Computed values

DFT (PBEsol) gives CaYS2 (R-3m, No. 166) a unit cell volume (hexagonal axes) of 253.1 Å³ and a number of formula units Z of 3.
DFT (PBEsol) predicts that Fe5PtNi6 (Immm, No. 71) has a unit cell volume of 268.4 Å³ and a number of atoms in the cell of 24.
r2SCAN meta-GGA predicts that KCdP7 (R3, No. 146) has a unit cell volume (hexagonal axes, Z = 3) of 735.8 Å³.
r2SCAN meta-GGA predicts that CaVSbO6 (P3, No. 143) has a unit cell volume of 113.6 Å³ and a number of formula units Z of 1.
WC gives diamond-cubic Ge a unit cell volume of 184.2 Å³, a number of atoms in the cell of 8 and a volume per atom of 23.03 Å³.
r²SCAN+rVV10 gives Y4PTe2Se (P2/m, No. 10) a unit cell volume of 208.0 Å³ and a number of formula units Z of 1.
r2SCAN meta-GGA gives La2UO6 (Immm, No. 71) a unit cell volume of 254.5 Å³, a number of formula units Z of 2 and a volume per atom of 14.14 Å³.
r2SCAN meta-GGA predicts that Co2Al4Si (C2/m, No. 12) has a unit cell volume of 190.1 Å³ and a number of atoms in the cell of 14.
optB88-vdW gives Pd2AgSn2 (P-3m1, No. 164) a unit cell volume of 105.4 Å³ and a number of formula units Z of 1.
HISS gives CsAlBiH (P3m1) a unit cell volume (Z = 1) of 120.1 Å³.
PET-OMat-S (machine-learned potential) gives Ni3Li (Pmm2) a unit cell volume of 43.13 Å³, a number of atoms in the cell of 4 and a volume per atom of 10.78 Å³.
PBE+D3(BJ) gives CuSe (P63/mmc, No. 194) a unit cell volume of 65.41 Å³ and a number of atoms in the cell of 4.
PET-OMAD-S (machine-learned potential) gives In (Pm-3m) a unit cell volume of 27.40 Å³ and a number of atoms in the cell of 1.
DFT (PBEsol) gives macedonite (PbTiO3) a unit cell volume of 62.93 Å³, a number of atoms in the cell of 5 and a volume per atom of 12.59 Å³.
r2SCAN meta-GGA predicts that TiSn5O12 (Cmmm, No. 65) has a unit cell volume (36 atoms) of 425.2 Å³.
DFT (PBE) predicts that La2CSe (R-3m, No. 166) has a unit cell volume (hexagonal axes) of 297.6 Å³ and a number of formula units Z of 3.
DFT (PBEsol) predicts that TaTi2NbO8 (Pmmm) (remark: doubtful) has a unit cell volume (12 atoms) of 132.5 Å³.
r2SCAN meta-GGA predicts that NbMoC2 (P63/mmc, No. 194) has a unit cell volume of 85.84 Å³ and a number of atoms in the cell of 8.
r2SCAN meta-GGA predicts that EuBiO2(NO3) (Cm) has a unit cell volume (32 atoms) of 449.3 Å³.
DFT (PBEsol) gives RbTl2NbSe4 (I-42m, No. 121) a unit cell volume of 498.6 Å³ and a number of formula units Z of 2.
r2SCAN meta-GGA gives Mg4Au2Ge (R-3m, No. 166) a unit cell volume (hexagonal axes, Z = 3) of 415.0 Å³.
r²SCAN+rVV10 predicts that BaAl2PtSi (I4mm, No. 107) has a unit cell volume of 208.4 Å³ and a number of atoms in the cell of 10.
N12 predicts that Hg2Ge2N3As (C2) has a unit cell volume (16 atoms) of 261.0 Å³ and a volume per atom of 16.31 Å³.
MACE-MPA-0 (machine-learned potential) gives LaMg2Ge2 (P-3m1) a unit cell volume of 127.2 Å³ and a number of formula units Z of 1.
PET-OMat-S (machine-learned potential) gives SnSi5C6 (P-4m2, No. 115) a unit cell volume of 136.1 Å³ and a number of formula units Z of 1.
PET-MAD-S 1.6 (machine-learned potential) gives AgGaTe2 (I4/mcm, No. 140) a unit cell volume (Z = 4) of 424.2 Å³ and a volume per atom of 26.51 Å³.
WC gives RbKCa2F6 (Fm-3m) a unit cell volume of 684.7 Å³, a number of formula units Z of 4 and a volume per atom of 17.12 Å³.
r²SCAN+rVV10 predicts that Ba5Pd4Cu4 (R-3m, No. 166) has a unit cell volume (hexagonal axes) of 1091 Å³ and a number of atoms in the cell of 39.
r2SCAN meta-GGA predicts that Ti3S4 (P63/m) has a unit cell volume of 265.3 Å³ and a number of atoms in the cell of 14.
HSE06 hybrid DFT predicts that InGa2BP4 (R3m) has a unit cell volume (hexagonal axes, 24 atoms) of 465.6 Å³.
r²SCAN+U+rVV10 predicts that K2Ni(CO3)2·4H2O (P21/c, No. 14) has a unit cell volume of 449.0 Å³, a number of formula units Z of 2 and a volume per atom of 9.760 Å³.
r2SCAN meta-GGA gives L10 VPt a unit cell volume (2 atoms) of 28.40 Å³.